DFT results

When PdAg₃F₇ (#8) is calculated with DFT-r2SCAN, the isochoric specific heat at 298 K is 0.430 J/(g K). When stannite copper zinc silicon selenide is calculated with DFT-r2SCAN, the isochoric specific heat at 298 K is 0.346 J/(g K). When CdCu₂GeSe₂S₂ (#5) is calculated with DFT-r2SCAN, the isochoric specific heat at 298 K is 0.348 J/(g K). We ran DFT-r2SCAN on BeAg₂GeSe₄ (#82) and found that its isochoric specific heat at 298 K is 0.300 J/(g K). We ran r2SCAN+U on magnesium manganese(III) oxide (#74) and found that its isochoric specific heat at 298 K is 0.650 J/(g K). We ran r2SCAN+rVV10 on C₈H₁₀O₈P₂U (#14) and found that its isochoric specific heat at 298 K is 0.597 J/(g K). We ran DFT-r2SCAN on Gd3WO6(BO3) (P63) and found that its isochoric specific heat at 298 K is 0.314 J/(g K). We ran DFT-r2SCAN on BaSrC₂O₆ (#15) and found that its isochoric specific heat at 298 K is 0.476 J/(g K).